First-principles data

| formula | space group | method | remark | total spin moment [μB per formula unit] |
|---|---|---|---|---|
| Sr3Mg2Au2Te2 | R-3m | r2SCAN+rVV10 | - | 0.00 |
| NiCr2P2O10 | #14 | PBE+U | another spin order may be lower | 2.00 |
| Cs(BF4)2 | C2/m | r²SCAN | - | 1.00 |
| FeCo5Ga4 | #123 | mTASK | - | 6.27 |
| Ti2Rh2CoCuAl2 | #115 | HSE | other calculations of this phase find no net moment | 1.16 |
| Zr3Se2Br6 | #164 | r2SCAN+rVV10 | - | 0.00 |
| AgCr3O8 | C2/m | r2SCAN+U | - | 0.00 |
| NaBiTe2 | #166 | r2SCAN+rVV10 | - | 0.00 |
| CaBeB4O8 | P21 | r²SCAN | - | 0.00 |
| KFe2Mo2O10H3 | #12 | r2SCAN+U | - | 0.00 |
| Sr2GeSi7O18 | #1 | r²SCAN | - | 0.00 |
| SrCaIrGaO6 | Cm | r²SCAN | another spin order may be lower | 2.0 |
| CuMgNiCoSe4 | #160 | r2SCAN+rVV10 | the magnetic order is undecided | 0.38 |
| Rb3LaCe2Te6 | #12 | r2SCAN+rVV10 | - | 0.00 |
| ZrFeIr2Pt2 | I4/mmm | r²SCAN | - | 0.00 |
| MgP2 | P41212 | r2SCAN+rVV10 | - | 0.00 |